Computed values

Sn$_2$MnLiO$_6$ in C2/m
functional: r2SCAN+U
cell volume V (20 atoms): 252.8 Å³

Nb$_2$Rb$_3$S$_{11}$ in P2$_1$/c
functional: r2SCAN+rVV10
conventional cell volume (Z = 4): 1731 Å³
volume per atom: 27.04 Å³

ordered Ga$_{0.5}$Al$_{1.5}$NP in P3m1
functional: optB88-vdW
volume of the conventional unit cell: 127.9 Å³
number of atoms in the cell: 8

HfTi3O8 in P-4m2
functional: revPBE
unit-cell volume: 129.1 Å³
number of formula units Z: 1

PdK$_2$Te$_2$ in Immm
functional: r²SCAN
cell volume V: 328.3 Å³
number of atoms in the cell: 10

BiTl$_3$TeS$_2$ in P2$_1$2$_1$2$_1$
functional: r2SCAN+rVV10
unit cell volume: 847.8 Å³
number of formula units Z: 4

Zn$_2$Mg$_2$Se$_3$S in Pc
functional: PBEsol
volume of the conventional unit cell: 373.6 Å³
number of formula units Z: 2

GeS in R3m
functional: PBE
cell volume V (hexagonal axes, 6 atoms): 125.1 Å³
volume per atom: 20.85 Å³

Ni$_2$PtGe$_3$ in P4/mmm
functional: PBEsol
conventional cell volume: 81.45 Å³
number of atoms in the cell: 6

GaAs
functional: PBEsol
volume of the conventional unit cell: 181.2 Å³
number of atoms in the cell: 8

C$_{12}$H$_8$Cl$_2$O$_9$Pb$_2$S$_2$ in P$\bar{1}$
functional: r2SCAN+rVV10
cell volume (70 atoms): 854.0 Å³

Ag$_2$LaGeSi in I4mm
functional: HISS
volume of the conventional unit cell: 202.7 Å³
number of atoms in the cell: 10